First-principles data

We ran dielectric-dependent PBE0 on a-Ga0.6Lu0.4O1.5 in contact with 4H-SiC (remark: a learned potential made the glass) and found that its calculated gate dielectric bandgap is 5.097 eV.